BaGaSiH [P-3m1] by r2SCAN meta-GGA => volume of the conventional unit cell 167.0 Å³, number of formula units Z 2
Bi₃SbS₆ [R3m] by PBE+D3(BJ) => cell volume V (hexagonal axes) 749.6 Å³, number of formula units Z 3
Pb₂Cd₂SbPAs₂ [P1] by PET-OMAD-S (machine-learned potential) => volume of the conventional unit cell 480.9 Å³, number of formula units Z 2, volume per atom 30.06 Å³
MnAs₂O₆ [P-31m] by r2SCAN meta-GGA => unit cell volume 93.96 Å³, number of atoms in the cell 9